Computed values

crystal  symmetry  functional  result
orthorhombic ZnMn2FeF8  #71  GGA-PBE  conventional cell volume (Z = 2) 310.1 Å³
rhombohedral AgPa(BO3)2  #148  r²SCANh  cell volume V (hexagonal axes) 377.7 Å³; number of atoms in the cell 30
hexagonal Al2SeS  #186  PBE+D3(BJ)  volume of the unit cell 183.6 Å³; number of formula units Z 2
cubic ZnCo2S4  #227  PET-OMat-S (machine-learned potential)  unit cell volume 893.5 Å³; number of formula units Z 8